Simulation summary

Crystal & Symmetry & Theory & Result \\
\hline
Al5AuMoNb & Pmm2, #25 & r2SCAN & cell volume 124.6 Å³; number of formula units Z 1 \\
trigonal tellurium & - & PBE+D3(BJ) & cell volume V (3 atoms) 96.14 Å³ \\
GaGd4S9Sb & Aea2, #41 & r2SCAN & conventional cell volume 2705 Å³; number of atoms in the cell 120 \\
yttrium fluoride & Cmcm, #63 & r2SCAN & unit cell volume 191.4 Å³; number of formula units Z 4 \\
Ta2NbMo3 & P4/mmm & PET-OMat-S (machine-learned potential) & unit cell volume 101.2 Å³; number of atoms in the cell 6 \\
rock-salt PbSe & Fm-3m & PBEsol & unit cell volume 227.4 Å³; number of formula units Z 4 \\
monoclinic fergusonite lutetium niobate & - & r2SCAN & unit cell volume (24 atoms) 284.7 Å³ \\
Mn2O6SnZn & R3, #146 & HSE06 & unit-cell volume (hexagonal axes) 325.5 Å³; number of atoms in the cell 30 \\
ruthenium aluminide & P2_13, #198 & MACE-MPA-0 (machine-learned potential) & volume of the conventional unit cell (8 atoms) 111.5 Å³ \\
In7Si & P2_1/m, #11 & PBEsol & unit-cell volume 1642 Å³; number of atoms in the cell 64 \\
Ru2FeSn & Fm-3m & r2SCAN & volume of the unit cell (16 atoms) 236.5 Å³ \\
FeMgMnV & F-43m, #216 & MACE-MPA-0 (machine-learned potential) & unit cell volume 210.1 Å³; number of atoms in the cell 16 \\